{"compound": "Hf3Zr", "space_group": "P-6m2", "method": "GGA-PBEsol", "volume of the unit cell [Å³]": 87.32, "number of formula units Z": 1}
{"compound": "Y2Cu6Al intermetallic", "space_group": "P-3m1", "method": "r²SCAN", "conventional cell volume (Z = 1) [Å³]": 143.2, "volume per atom [Å³]": 15.91}
{"compound": "zirconium tantalum molybdenum germanide (ZrTa2MoGe2)", "space_group": "Fmm2", "method": "PET-OMAD-S (machine-learned potential)", "unit cell volume (Z = 4) [Å³]": 403.1}
{"compound": "platinum sulfide (PtS)", "space_group": "Fm-3m", "method": "GGA-PBEsol", "volume of the conventional unit cell [Å³]": 122.9, "number of atoms in the cell": 8}
{"compound": "K2PdS2", "space_group": "Immm", "method": "r²SCAN", "unit cell volume [Å³]": 241.7, "number of atoms in the cell": 10}
{"compound": "Ti2Nb intermetallic", "space_group": "P-3m1", "method": "GGA-PBE", "unit cell volume [Å³]": 106.5, "number of formula units Z": 2, "volume per atom [Å³]": 17.75}
{"compound": "copper indium germanide (Cu9In2Ge)", "space_group": "P4/mmm", "method": "PET-OMat-S (machine-learned potential)", "conventional cell volume [Å³]": 165.2, "number of formula units Z": 1, "volume per atom [Å³]": 13.77}
{"compound": "Hf3WAl2", "space_group": "P-3m1", "method": "MACE-MPA-0 (machine-learned potential)", "unit cell volume [Å³]": 109.7, "number of formula units Z": 1}
{"compound": "3R-In2ZnS4", "method": "PET-MAD-S 1.6+D3(BJ) (machine-learned potential)", "unit cell volume (hexagonal axes) [Å³]": 476.0, "number of atoms in the cell": 21}
{"compound": "SnHf2N MAX phase", "method": "GGA-PBEsol", "conventional cell volume [Å³]": 130.4, "number of atoms in the cell": 8}
{"compound": "CO2", "space_group": "C2/c", "method": "LDA", "volume of the unit cell (Z = 8) [Å³]": 178.5}
{"compound": "InAgO", "space_group": "Cmme", "method": "GGA-PBEsol", "unit cell volume [Å³]": 213.6, "number of atoms in the cell": 12, "volume per atom [Å³]": 17.80}